First-principles data

Task: estimate the DFT (PBE) result for tetragonal BaFe2As2 (I4/mmm) (remark: doubtful).
Answer: conventional cell volume 199.6 Å³ and number of atoms in the cell 10

Q: What does r2SCAN+D3(BJ) give for monoclinic C8H18N2Te4 (C2/m)?
A: The conventional cell volume (Z = 2) is 884.2 Å³ and the volume per atom is 13.82 Å³.

Task: estimate the r2SCAN meta-GGA result for tetragonal Cu3Ir5Sc8Ba2 (I4/mmm).
Answer: conventional cell volume (Z = 2) 761.0 Å³

Task: estimate the r2SCAN meta-GGA result for PtSe (R-3).
Answer: conventional cell volume (hexagonal axes, 36 atoms) 705.2 Å³ and volume per atom 19.59 Å³

Task: estimate the WC result for cubic Pt2Li (Fd-3m).
Answer: conventional cell volume 398.3 Å³ and number of atoms in the cell 24

Q: What does optPBE-vdW give for rhombohedral Cd2STe (R3m)?
A: The conventional cell volume (hexagonal axes) is 749.9 Å³ and the number of atoms in the cell is 24.

Task: estimate the HSE06 hybrid DFT result for monoclinic CdHg2S3 (Cc).
Answer: conventional cell volume (Z = 4) 619.2 Å³ and volume per atom 25.80 Å³

Q: What does PBE+D3(BJ) give for orthorhombic Zn5CdS6 (Amm2)?
A: The conventional cell volume (Z = 2) is 548.2 Å³.

Q: What does r2SCAN+rVV10 give for tetragonal SnBeP2 (P-4m2)?
A: The conventional cell volume (4 atoms) is 79.68 Å³ and the volume per atom is 19.92 Å³.

Q: What does DFT (PBEsol) give for tetragonal Ga2FeSe4 (I-42m)?
A: The conventional cell volume is 326.0 Å³ and the number of formula units Z is 2.

Q: What does rev-vdW-DF2 give for trigonal HgPb2I6 (P3m1)?
A: The conventional cell volume is 365.0 Å³ and the number of atoms in the cell is 9.

Task: estimate the r2SCAN+SOC result for tetragonal In2AsBi (I-42d).
Answer: conventional cell volume 531.6 Å³ and number of formula units Z 4

Q: What does PET-OMat-S (machine-learned potential) give for tetragonal Zn2Ni9Nb (P4/mmm)?
A: The conventional cell volume (12 atoms) is 140.4 Å³.

Task: estimate the r2SCAN meta-GGA result for monoclinic Pt2Pd5Ni5 (C2/m).
Answer: conventional cell volume 321.1 Å³, number of formula units Z 2 and volume per atom 13.38 Å³

Q: What does DFT-LDA give for orthorhombic H5NCl2 (Imm2)?
A: The conventional cell volume is 199.6 Å³ and the number of atoms in the cell is 16.

Q: What does r2SCAN meta-GGA give for orthorhombic Al3GaAsP2Sb (Amm2)?
A: The conventional cell volume is 370.4 Å³ and the number of atoms in the cell is 16.

Q: What does r2SCAN meta-GGA give for trigonal Lu2RbOF5 (P3m1)?
A: The conventional cell volume is 135.1 Å³ and the number of atoms in the cell is 9.

Q: What does r2SCAN meta-GGA give for trigonal Sn2Ti3ScC2 (P3m1)?
A: The conventional cell volume (8 atoms) is 124.9 Å³ and the volume per atom is 15.61 Å³.

Q: What does DFT (PBEsol) give for tetragonal Zn2CdMgO4 (I-4m2)?
A: The conventional cell volume (16 atoms) is 169.8 Å³ and the volume per atom is 10.61 Å³.

Q: What does rVV10 give for tetragonal Nb2Se (P4/nmm)?
A: The conventional cell volume is 119.0 Å³, the number of atoms in the cell is 6 and the volume per atom is 19.84 Å³.

Task: estimate the r2SCAN meta-GGA result for rhombohedral Zn2Cu3Pt5 (R-3m).
Answer: conventional cell volume (hexagonal axes) 408.9 Å³ and number of formula units Z 3

Task: estimate the CHGNet 0.3.0 (machine-learned potential) result for Ti4AlN3 (P63/mmc).
Answer: conventional cell volume (Z = 2) 183.1 Å³ and volume per atom 11.44 Å³

Task: estimate the DFT-LDA result for hexagonal gallium nitride (P63/mmc).
Answer: conventional cell volume (4 atoms) 59.97 Å³

Task: estimate the HSE06 hybrid DFT result for monoclinic Ga6Sr5O14 (P21/c).
Answer: conventional cell volume (Z = 2) 731.5 Å³

Task: estimate the r2SCAN+D3(BJ) result for HfVSn3S10 (P3m1).
Answer: conventional cell volume 325.6 Å³, number of atoms in the cell 15 and volume per atom 21.71 Å³

Q: What does PET-MAD-S 1.6 (machine-learned potential) give for rhombohedral InZn2Mg4 (R-3m)?
A: The conventional cell volume (hexagonal axes) is 431.9 Å³ and the number of formula units Z is 3.

Q: What does DFT (PBEsol) give for trigonal silver indium telluride (P3m1)?
A: The conventional cell volume is 132.9 Å³ and the number of formula units Z is 1.

Task: estimate the r2SCAN meta-GGA result for trigonal Ti3Nd2O9 (P-3c1).
Answer: conventional cell volume (28 atoms) 341.9 Å³

Task: estimate the PET-OMat-S (machine-learned potential) result for ScIn3C3 (P63/mmc).
Answer: conventional cell volume (Z = 2) 220.6 Å³ and volume per atom 15.76 Å³

Q: What does SevenNet-l3i5 (machine-learned potential) give for orthorhombic SiCO4 (C2221)?
A: The conventional cell volume (Z = 4) is 260.1 Å³.

Task: estimate the r2SCAN meta-GGA result for tetragonal CuPa2C2 (I4/mmm).
Answer: conventional cell volume 157.8 Å³ and number of atoms in the cell 10

Task: estimate the DFT (PBEsol) result for ZrTi3N4 (Cmmm).
Answer: conventional cell volume 159.2 Å³ and number of formula units Z 2